Simulation summary

crystal  symmetry  functional  result
orthorhombic SrCaAu$_3$  Cmcm  r2SCAN meta-GGA  modulus of the calcium nuclear quadrupole coupling e²Qq/h 0.580 MHz; highest zero-field quadrupole resonance frequency of the Ca nuclei 0.124 MHz
hexagonal GeS  P6$_3$mc  r2SCAN+rVV10  modulus of the sulfur nuclear quadrupole coupling e²Qq/h 5.89 MHz; highest zero-field quadrupole resonance frequency of the S nuclei 2.95 MHz
triclinic C$_{26}$H$_{24}$Cl$_6$N$_2$O$_2$Pt  P$\bar{1}$  r2SCAN+rVV10  modulus of the oxygen nuclear quadrupole coupling e²Qq/h 8.93 MHz; highest zero-field quadrupole resonance frequency of the O nuclei 2.45 MHz
tetragonal NdCo2B2  #139  r2SCAN meta-GGA  modulus of the boron nuclear quadrupole coupling e²Qq/h 0.922 MHz; highest zero-field quadrupole resonance frequency of the B nuclei 0.461 MHz
tetragonal SrIrPdGaSn  P4/nmm  r2SCAN meta-GGA  modulus of the palladium nuclear quadrupole coupling e²Qq/h 70.7 MHz; highest zero-field quadrupole resonance frequency of the Pd nuclei 21.2 MHz; EFG tensor eigenvalue V$_{zz}$ for Ga 5.06 ×10²¹ V/m²; EFG asymmetry (Ga) 0.00; modulus of the gallium nuclear quadrupole coupling e²Qq/h 20.9 MHz; highest zero-field quadrupole resonance frequency of the Ga nuclei 10.5 MHz
orthorhombic MnTa$_2$S$_5$  Cmcm  r2SCAN+rVV10  modulus of the tantalum nuclear quadrupole coupling e²Qq/h 635 MHz; highest zero-field quadrupole resonance frequency of the Ta nuclei 133 MHz
RbLi2VS4  Ama2  r2SCAN+rVV10  modulus of the vanadium nuclear quadrupole coupling e²Qq/h 1.79 MHz; highest zero-field quadrupole resonance frequency of the V nuclei 0.356 MHz
LaHfSe3  C2/m  r2SCAN+rVV10  modulus of the hafnium nuclear quadrupole coupling e²Qq/h 448 MHz; highest zero-field quadrupole resonance frequency of the Hf nuclei 94.2 MHz
orthorhombic CsRb$_2$GaAs$_2$  Ibam  r2SCAN+rVV10  modulus of the rubidium nuclear quadrupole coupling e²Qq/h 24.0 MHz; highest zero-field quadrupole resonance frequency of the Rb nuclei 12.6 MHz; EFG tensor eigenvalue V$_{zz}$ for Ga -1.34 ×10²¹ V/m²; EFG asymmetry (Ga) 0.55; modulus of the gallium nuclear quadrupole coupling e²Qq/h 5.53 MHz; highest zero-field quadrupole resonance frequency of the Ga nuclei 2.90 MHz
tetragonal ScZrRhZn  P4mm  r2SCAN meta-GGA  modulus of the zinc nuclear quadrupole coupling e²Qq/h 7.47 MHz; highest zero-field quadrupole resonance frequency of the Zn nuclei 2.24 MHz
triclinic Ca$_2$LaMoO$_6$  P$\bar{1}$  r2SCAN+U  modulus of the lanthanum nuclear quadrupole coupling e²Qq/h 113 MHz; highest zero-field quadrupole resonance frequency of the La nuclei 23.7 MHz; EFG tensor eigenvalue V$_{zz}$ for Mo 6.93 ×10²¹ V/m²; EFG asymmetry (Mo) 0.41; modulus of the molybdenum nuclear quadrupole coupling e²Qq/h 3.69 MHz; highest zero-field quadrupole resonance frequency of the Mo nuclei 1.07 MHz
rhombohedral In$_6$SbO$_{12}$  R$\bar{3}$  r2SCAN meta-GGA  modulus of the antimony nuclear quadrupole coupling e²Qq/h 57.1 MHz; highest zero-field quadrupole resonance frequency of the Sb nuclei 17.1 MHz
tetragonal SrAgAlGe$_2$  I$\bar{4}$m2  r2SCAN meta-GGA  modulus of the germanium nuclear quadrupole coupling e²Qq/h 41.2 MHz; highest zero-field quadrupole resonance frequency of the Ge nuclei 6.67 MHz
triclinic TiVW  P$\bar{1}$  r2SCAN meta-GGA  modulus of the vanadium nuclear quadrupole coupling e²Qq/h 0.377 MHz; highest zero-field quadrupole resonance frequency of the V nuclei 0.078 MHz; EFG tensor eigenvalue V$_{zz}$ for W 13.5 ×10²¹ V/m²; EFG asymmetry (W) 0.86
rhombohedral NaTlIBr  R3m  r2SCAN+rVV10  modulus of the bromine nuclear quadrupole coupling e²Qq/h 2.87 MHz; highest zero-field quadrupole resonance frequency of the Br nuclei 1.44 MHz
monoclinic RbCu$_2$Sc$_3$Te$_6$  C2/m  r2SCAN+rVV10  modulus of the copper nuclear quadrupole coupling e²Qq/h 7.38 MHz; highest zero-field quadrupole resonance frequency of the Cu nuclei 3.89 MHz